Calculated properties

Ge in P43212, (001) surface, ending in Ge over Ge, from the bulk band edges; HSE06; valence band maximum below the vacuum level 5.29 eV; vs observed: Ge (phase not stated): surface ionisation energy 4.8 eV (photothreshold)
F11 Rh2 Sr1(101) surface in I4/mcm, F-terminated, with F beneath, from the bulk band edges; r²SCAN; valence band maximum below the vacuum level 7.88 eV
Ge2 O1 Si6 Y1(0001) surface in R-3m; r²SCAN; valence band maximum below the vacuum level 2.98 eV
Dy3 In1 S6(110) surface in Pnnm, terminated by S (out of In2S4), with S beneath, from the bulk band edges; r²SCAN (remark: 4f levels left out); valence band maximum below the vacuum level 6.00 eV
As1 Eu1 Na1 S4(120) surface in Ama2, terminated by a half layer of S, with a half layer of EuS2, a half layer of S and As beneath, from the bulk band edges; HSE06; valence band maximum below the vacuum level 5.89 eV
murdochite-type Ni6MnO8(100) surface, Ni2MnO4-terminated, with O beneath, from the bulk band edges; HSE06; valence band maximum below the vacuum level 6.54 eV
Cu2InO4 in I41/a, (110) surface, ending in O over In, from the bulk band edges; r²SCAN; valence band maximum below the vacuum level 6.17 eV
Ba2SrSn2O7 in I4/mmm, (001) surface; r²SCAN; valence band maximum below the vacuum level 3.86 eV
Mn1 S5 Zn4(11-4) surface in Cm, Mn1 S5 Zn4-terminated, with Mn1 S5 Zn4 beneath, from the bulk band edges; r²SCAN; valence band maximum below the vacuum level 6.13 eV
wurtzite CuH(11-20) surface, CuH-terminated, with CuH beneath, from the bulk band edges; HSE06; valence band maximum below the vacuum level 4.98 eV
orthorhombic LuAlO3(001) surface, O-terminated, with 2 O and Lu beneath, from the bulk band edges; HSE06; valence band maximum below the vacuum level 7.10 eV
K2IrF6 in P-3m1, (10-10) surface, ending in KF over 2 F, from the bulk band edges; r²SCAN; valence band maximum below the vacuum level 5.09 eV